HfSi2O6 [C2, monoclinic] | r²SCAN | clamped-ion dielectric permittivity ε(∞): 2.57 | frequency of the lowest-lying optic mode at the zone centre: 75 cm⁻¹ | highest Γ-point phonon frequency including LO–TO splitting: 1151 cm⁻¹